r²SCAN+rVV10 gives Ce<sub>2</sub>SeBr<sub>2</sub> (R-3m) an energy above hull of 0.0 meV/atom, a cohesive energy of 4.91 eV/atom and a density of 5.60 g/cm³.
r2SCAN meta-GGA predicts that Fr<sub>3</sub>AlH<sub>6</sub> (Fm-3m) has an energy above hull of 11 meV/atom, a density of 5.65 g/cm³ and a formation energy with spin-orbit coupling of -0.258 eV/atom.
r²SCAN+rVV10 predicts that KCrP<sub>2</sub>Se<sub>5</sub>S<sub>2</sub> (C2) has an energy above hull of 8 meV/atom, a cohesive energy of 3.42 eV/atom and a density of 3.52 g/cm³.
r2SCAN meta-GGA gives LiYMo<sub>2</sub>O<sub>8</sub> (P-1) an energy above hull of 7 meV/atom, a cohesive energy of 5.91 eV/atom and a density of 4.44 g/cm³. Experiment gives LiYMo2O8 (scheelite, I41/a) a density of 4.67 g/cm³ (single crystal).